crystal & symmetry & method & C11 [GPa] & C12 [GPa] & C13 [GPa] & C22 [GPa] & C23 [GPa] & C33 [GPa] \\
\hline
Ag2CdZn3Ga2S8 & P1 & DFT (r2SCAN) & 126 & 45.6 & 48.5 & 103 & 56.4 & 104 \\